Calculated properties

When the 193Ir Mössbauer effect in Ir4PtGa5 (space group P4/mmm, No. 123) is calculated with r²SCAN, the mean IS (vs. metallic Ir) is -0.97 mm/s.